{"formula": "rutile zinc difluoride", "xc": "DFT-LDA", "unit-cell volume (Z = 2) [Å³]": 66.18, "volume per atom [Å³]": 11.03}
{"formula": "CaMn4Ga8", "sg": "I4/mmm", "xc": "r2SCAN meta-GGA", "unit-cell volume [Å³]": 421.5, "number of atoms in the cell": 26}
{"formula": "HfZr2Ni2Pd2As4", "sg": "Pm", "xc": "r2SCAN meta-GGA", "unit-cell volume [Å³]": 188.2, "number of atoms in the cell": 11}
{"formula": "Zr3TiO8", "sg": "P-43m", "xc": "DFT-LDA", "unit-cell volume (12 atoms) [Å³]": 125.8}
{"formula": "K3Na3Sb2", "sg": "P2_1/m", "xc": "r2SCAN+rVV10", "unit-cell volume [Å³]": 558.7, "number of atoms in the cell": 16}
{"formula": "Ca2AlTaO6", "sg": "Fm-3m", "xc": "DFT-LDA", "unit-cell volume [Å³]": 436.8, "number of formula units Z": 4}
{"formula": "CaYPTe", "sg": "R3m", "xc": "DFT (PBEsol)", "unit-cell volume (hexagonal axes, 12 atoms) [Å³]": 315.7}
{"formula": "AlSi2NbO8", "sg": "I-4m2", "xc": "MACE-MPA-0+D3(BJ) (machine-learned potential)", "unit-cell volume (Z = 2) [Å³]": 238.0}
{"formula": "BiAlO4", "sg": "P-42_1m", "xc": "r2SCAN meta-GGA", "unit-cell volume [Å³]": 134.6, "number of formula units Z": 2, "volume per atom [Å³]": 11.22}
{"formula": "Zr3Ga4", "sg": "Immm", "xc": "DFT (PBEsol)", "unit-cell volume [Å³]": 256.3, "number of atoms in the cell": 14}
{"formula": "MgGaAlSeS2Te", "sg": "P1", "xc": "r2SCAN+SOC", "unit-cell volume (7 atoms) [Å³]": 179.1}
{"formula": "As2GaN3", "sg": "P3m1", "xc": "r2SCAN meta-GGA", "unit-cell volume (6 atoms) [Å³]": 98.88}
{"formula": "CdZn4Se5", "sg": "I-4m2", "xc": "Stillinger-Weber (force field)", "unit-cell volume (20 atoms) [Å³]": 474.1}
{"formula": "Li2SnTeO6", "sg": "Pnn2", "xc": "r2SCAN+rVV10", "unit-cell volume (20 atoms) [Å³]": 216.0, "volume per atom [Å³]": 10.80}
{"formula": "B2 rhodium aluminide", "xc": "CHGNet 0.3.0 (machine-learned potential)", "unit-cell volume [Å³]": 27.14, "number of atoms in the cell": 2, "volume per atom [Å³]": 13.57}
{"formula": "IrPdZnGa", "sg": "F-43m", "xc": "mBEEF", "unit-cell volume (16 atoms) [Å³]": 218.2, "volume per atom [Å³]": 13.63}
{"formula": "NaAlSi2O6 jadeite", "xc": "DFT (PBEsol)", "unit-cell volume (Z = 4) [Å³]": 406.6}
{"formula": "Na2Cd3Se4", "sg": "P-43m", "xc": "DFT (PBEsol)", "unit-cell volume [Å³]": 249.9, "number of formula units Z": 1}
{"formula": "niggliite (PtSn)", "xc": "DFT (PBEsol)", "unit-cell volume (Z = 2) [Å³]": 80.88}
{"formula": "Hg3ZnTe4", "sg": "Pmm2", "xc": "r2SCAN meta-GGA", "unit-cell volume [Å³]": 269.6, "number of formula units Z": 1}
{"formula": "Rb2PbMnCl6", "sg": "Fm-3m", "xc": "r2SCAN+U+rVV10", "unit-cell volume (40 atoms) [Å³]": 1198}
{"formula": "Zr2CdZn2", "sg": "I4/mmm", "xc": "r2SCAN meta-GGA", "unit-cell volume [Å³]": 186.3, "number of atoms in the cell": 10, "volume per atom [Å³]": 18.63}
{"formula": "Ge2Si", "sg": "P3m1", "xc": "GFN1-xTB (tight binding)", "unit-cell volume (12 atoms) [Å³]": 281.9}
{"formula": "PdTi2Se4", "sg": "C2/m", "xc": "r2SCAN meta-GGA", "unit-cell volume (14 atoms) [Å³]": 280.6}